Simulation summary

- La2B2O4SeS (Cm): DFT (PBEsol) unit cell volume 433.5 Å³, number of atoms in the cell 20
- V5O9 (C2/c): r2SCAN meta-GGA unit cell volume 603.1 Å³, number of formula units Z 4
- ScNiAl (P-62m): DFT (PBEsol) unit cell volume (9 atoms) 139.3 Å³, volume per atom 15.48 Å³
- La3Au3As2PH3 (R3): r2SCAN+rVV10 unit cell volume (hexagonal axes, Z = 3) 657.0 Å³
- CoMnSb (I-4m2): DFT (PBEsol) (remark: not the ground state) unit cell volume 95.47 Å³, number of formula units Z 2
- InAlAsSb (Pmm2): MACE-MPA-0 (machine-learned potential) unit cell volume 117.7 Å³, number of formula units Z 1, volume per atom 29.44 Å³
- BaTeSe2 (P4mm): PET-OMAD-S (machine-learned potential) unit cell volume 120.7 Å³, number of atoms in the cell 4
- B1 MgSe: DFT-LDA unit cell volume 160.1 Å³, number of formula units Z 4, volume per atom 20.02 Å³
- Cd4HgSe5 (P3m1): Stillinger-Weber (force field) unit cell volume 555.5 Å³, number of atoms in the cell 20
- Mg3ZnNi2In3 (P-62m): DFT (PBEsol) unit cell volume (9 atoms) 154.6 Å³
- YbSnWO6 (P4mm): SevenNet-0 (machine-learned potential) unit cell volume 125.0 Å³, number of atoms in the cell 9
- CsMgTiBr6 (C2): r2SCAN+U+rVV10 unit cell volume 646.2 Å³, number of atoms in the cell 18
- KSbO3 (R-3): r2SCAN+rVV10 unit cell volume (hexagonal axes, Z = 6) 455.1 Å³
- NbW2Al6 (C222): DFT (PBEsol) unit cell volume 280.3 Å³, number of formula units Z 2, volume per atom 15.57 Å³
- Ge2Te3 (P-31m): r2SCANh unit cell volume (Z = 2) 306.7 Å³
- Ir2GaB2 (I4/mmm): r2SCAN meta-GGA unit cell volume (Z = 2) 114.3 Å³